Computed values

r2SCAN meta-GGA predicts that BaHfSb2O8 (P-3m1) has a volume of the conventional unit cell (Z = 1) of 213.6 Å³.
r2SCAN meta-GGA predicts that orthorhombic perovskite NaTaO3 (Pnma) has a volume of the unit cell (20 atoms) of 234.0 Å³.
DFT (PBEsol) predicts that TlLiIBr (R3m) has a cell volume V (hexagonal axes, Z = 3) of 356.2 Å³.
DFT-LDA gives AuInTe2 (P-6m2) a unit cell volume of 392.3 Å³ and a number of atoms in the cell of 12.